First-principles data

| Crystal | Symmetry | Method | ion-clamped dielectric constant passed to AMSET |
|---|---|---|---|
| ordered InAs0.25P0.75 | Amm2, orthorhombic | perturbation theory (r2SCAN) | 10.4 |